First-principles data

PET-MAD-S 1.6+D3(BJ) (machine-learned potential) gives Cd3SSe2 in Imm2 a unit cell volume (12 atoms) of 325.9 Å³.

SevenNet-l3i5 (machine-learned potential) gives Sc3CoRuNi in I4/mmm a unit cell volume of 383.4 Å³ and a number of atoms in the cell of 24.

DFT (PBE) gives AgCd2CCl in P4/mmm a unit cell volume of 94.37 Å³ and a number of atoms in the cell of 5.

DFT (PBEsol) gives Pd4In3Ge in R3 a unit cell volume (hexagonal axes) of 406.3 Å³ and a number of formula units Z of 3.

DFT (r2SCAN) gives HfPt6Sn in P4/mmm a unit cell volume (8 atoms) of 129.7 Å³ and a volume per atom of 16.21 Å³.

DFT (r2SCAN) predicts that CuNi2Te4 in Fd-3m has a unit cell volume of 1261 Å³ and a number of atoms in the cell of 56.

DFT (PBE) predicts that MgFe6In6 in P6/mmm has a unit cell volume of 224.9 Å³ and a number of atoms in the cell of 13.

r2SCAN+U predicts that Ba2NpF8 in C2/m has a unit cell volume (22 atoms) of 342.8 Å³ and a volume per atom of 15.58 Å³.